{"compound": "hexagonal Y₃RhPtIn₃Ge", "space_group": "P-6, no. 174", "method": "r2SCAN", "Ge 4p electron count per atom (filled states)": 3.1, "barycentre of the filled part of the Ge 4p band referenced to the Fermi energy [eV]": -2.39}